LaAuPb2 (space group P4/nmm) was studied in r²SCAN, intrinsic part, bands filled at 300 K, where its spin Hall conductivity (r2SCAN) equals -124 ħ/e S/cm and its SHC for spin along the spin-current direction (r2SCAN) equals 272 ħ/e S/cm. Within r²SCAN, intrinsic part, bands filled at 300 K, Au3PbSi (space group Amm2) is found to have a spin Hall conductivity (r2SCAN) of 61 ħ/e S/cm and a SHC for spin along the spin-current direction (r2SCAN) of 182 ħ/e S/cm.